Q: What does r²SCAN give for Ca3Sc2Ge3O12 (Ia-3d)?
A: The static dielectric constant is 11.4.

Q: What does r²SCAN give for VFeP (Pnma, no. 62)?
A: The net transport spin polarization along the majority-spin direction is 0.0 %, the lowest plasma frequency ω_p along any direction is 0.66 eV, the maximum directional plasma frequency ω_p,max is 0.78 eV, the ρ × λ is 109.2 10⁻¹⁶ Ω m², the ρ_0λ along the optimal transport axis is 94.9 10⁻¹⁶ Ω m² and the ρ × λ (worst-case axis) is 125.0 10⁻¹⁶ Ω m².